Simulation summary

| crystal | space group | case | method | result |
|---|---|---|---|---|
| SrCuO2 | P4/mmm | in the SrAgO2 lattice | PBEsol+DMFT | linear specific heat coefficient γ 1.964 mJ/(mol K²) |
| ThNBr | P4/nmm | - | r2SCAN+rVV10 | vibrational contribution to the entropy at 50 K 12.3 J/(mol K); vibrational contribution to the entropy at 100 K 35.1 J/(mol K); vibrational contribution to the entropy at 200 K 69.3 J/(mol K); vibrational contribution to the entropy at 298 K 93.9 J/(mol K); vibrational contribution to the entropy at 600 K 141.9 J/(mol K); vibrational contribution to the entropy at 1000 K 179.1 J/(mol K) |